According to r2SCAN+rVV10, Ra5GeBr5 in C2/m has a states at the Fermi level of 0.35 per eV per atom.
At the r2SCAN meta-GGA level, the Sc-Mg-Ag compound ScMg5Ag6 in Immm shows a colour CIELAB (L*) of 89, a colour CIELAB (a*) of -1, a colour CIELAB (b*) of 0.00 and a colour CIELAB (C*) of 1.
According to r2SCAN meta-GGA, K2NbO3F in I4mm has a hole mass (in the ab plane) of 1.1 m_e.
At the r2SCAN meta-GGA level, PdCu14Si (palladium copper silicide) in Amm2 shows an electrons per atom (filled shells, Pd 4d) of 9.4, a band centre from the Fermi level (filled shells, Pd 4d) of -3.84 eV, an electrons per atom (filled shells, Cu 3d) of 9.8, a band centre from the Fermi level (filled shells, Cu 3d) of -3.07 eV, an electrons per atom (filled shells, Si 3p) of 3.3 and a band centre from the Fermi level (filled shells, Si 3p) of -4.68 eV.
At the r2SCAN meta-GGA level, the Nb-Mn-Ir compound Nb2Mn3Ir in C2/m shows a plasma frequency of 1.89 eV, a rms Fermi velocity of 1.49 ×10⁵ m/s, a resistivity times mean free path of 22.3 ×10⁻¹⁶ Ω m², a lowest plasma frequency of 1.84 eV, a highest plasma frequency of 1.99 eV and a resistivity times mean free path along best axis of 20.5 ×10⁻¹⁶ Ω m².
According to r2SCAN meta-GGA, LaAl(CN2)3 in R3c has an energy of formation of -0.68 eV per atom.
According to diffusion Monte Carlo on cohesion (with LDA's fixed nodes, against r2SCAN+rVV10), ilmenite-type LiAsO3 in R-3 has a correction by diffusion Monte Carlo to the cohesive energy of -0.04 eV per atom.
At the r2SCAN+rVV10 level, CaPbSn2Cl8 (calcium lead tin chloride) in P-1 shows a volume of 29.3 Å³ per atom.
At the r2SCAN shifted to the HSE06 gap level, CdNpVO6 (cadmium neptunium vanadium oxide) in C2/c shows a refractive index at 589 nm (at 30° from c) of 1.90, a refractive index at 589 nm (along b) of 2.11 and a refractive index at 589 nm (at 36° from a) of 2.21.
According to r2SCAN meta-GGA, SrPtSn2Si (strontium platinum tin silicide) in I4mm has an electrons per atom (filled shells, Pt 5d) of 9.1, a band centre from the Fermi level (filled shells, Pt 5d) of -3.98 eV, an electrons per atom (filled shells, Sn 5s) of 1.5, a band centre from the Fermi level (filled shells, Sn 5s) of -7.35 eV, an electrons per atom (filled shells, Sn 5p) of 2.8 and a band centre from the Fermi level (filled shells, Sn 5p) of -3.55 eV.
At the r2SCAN meta-GGA level, Hf2BN in Cmcm shows an interband ε2 (3 eV) of 12 and an interband ε2 (5 eV) of 5.7.
According to r2SCAN+rVV10, Pm-3m KMgF3(100) on F-43m ZnSe(100) has a work of separation of 0.645 J/m², a shortest distance across of 2.06 Å and an interface dipole of -0.409 eV.